r²SCAN run on HfPd2Cu (Pmmn) finished: quadrupole coupling size (Pd) = 49.9 MHz, highest NQR line (Pd) = 14.3 MHz, field gradient Vzz (Cu) = 5.21 ×10²¹ V/m², field gradient's asymmetry (Cu) = 0.23, quadrupole coupling size (Cu) = 27.7 MHz, highest NQR line (Cu) = 14.0 MHz
r²SCAN run on Ni3SiB (C2/m) finished: bulk modulus = 213 GPa
HSE03 run on BaCuZnAl (R3m) finished: lowest optical phonon at the zone centre (negative if imaginary) = 59.66 cm⁻¹
r²SCAN run on Ba5Os2O9Br2 (P63/mmc), 189Os Mössbauer spectrum finished: isomer shift against a source of ¹⁸⁹Ir (Os) = -0.30 mm/s